Computed values

r2SCAN meta-GGA gives CrMnZn [Imm2] a magnetic moment of 0.28 μB/formula unit.
r2SCAN meta-GGA predicts that TaCrIr10 [C2/m] (remark: another spin order may be lower) has a magnetic moment of 1.10 μB/formula unit.
r2SCAN meta-GGA gives Mn6NiZnSn [P3m1] a magnetic moment of 0.00 μB/formula unit.
r2SCAN+rVV10 predicts that TlUSe3 [C2/m] has a magnetic moment of 0.00 μB/formula unit.